With r²SCAN, we obtain for hexagonal Mo2CSi (space group P-6m2) a ΔH_f of -0.10 eV atom⁻¹.
With r²SCAN+rVV10, we obtain for BaThAsTe (space group R3m) a net magnetization of 0.00 μ_B/atom.
Calculations on tetragonal ThP2S6 (space group P4_2/m) with r²SCAN+rVV10 yield a calculated density of 3.43 g/cc, a formation energy ΔE_cp relative to the most competing phases of -29 meV/atom and an E_coh per atom of 4.53 eV atom⁻¹.
Calculations on Sr2GeO4 (space group P21/c) (temperature: 300) with Boltzmann equation in PET-MAD, on a structure that the potential relaxed and DFT didn't yield a ratio of coherences' conductivity κ_C to total lattice thermal conductivity at 300 K (Boltzmann equation, machine-learned force field) of 23 %, a MLIP-BTE ratio of four-phonon to total scattering for heat-conducting modes at T = 300 K of 10 %, a mean free path above which phonons carry half of the heat at 300 K (Boltzmann transport, machine-learned potential) of 12.0 nm, a κ_ph(300 K) along a from Boltzmann transport with a machine-learned force field of 1.94 W m-1 K-1, a lattice thermal conductivity along the b axis at 300 K from the Boltzmann transport equation with a machine-learning potential of 2.40 W m-1 K-1 and a c-axis lattice thermal conductivity at 300 K from the Boltzmann transport equation with a machine-learned potential of 1.58 W m-1 K-1.